Simulation summary

r²SCAN gives orthorhombic SrLaGaGe (No. 38) a volume of 28 Å³/atom.

SOGGA predicts that trigonal LiNaHgF<sub>6</sub> (No. 149) has a volume of 13 Å³/atom.

r2SCAN+U predicts that monoclinic CrWO<sub>4</sub> (No. 14) has a volume of 11 Å³/atom.

r2SCAN+rVV10 gives Ag2HgS3SeSn (P1, No. 1) a volume of 25 Å³/atom.

PBEsol predicts that monoclinic AgAu<sub>7</sub>CuSn<sub>2</sub> (No. 8) has a volume of 18 Å³/atom.

r²SCAN predicts that Hf2CrN3 (Immm) (+1.5% biaxial strain in the (001) plane) has a volume of 11 Å³/atom.

PBEsol gives LiCuGa2Se2S2 (C2) (-1.2% biaxial strain in the (010) plane) a volume of 20 Å³/atom.

r2SCAN+U+rVV10 gives trigonal CsMgMoCl<sub>6</sub> (No. 149) a volume of 31 Å³/atom.

LDA gives Ti2ZnIn (P4/mmm) a volume of 16 Å³/atom.

r²SCAN predicts that orthorhombic Hf<sub>2</sub>MnNi<sub>2</sub> (No. 71) has a volume of 16 Å³/atom.

PBEsol gives Nb2Cr3Mo4 (P-3m1) a volume of 14 Å³/atom.

r2SCAN+rVV10 predicts that Ba2MgPd (R3m) has a volume of 40 Å³/atom.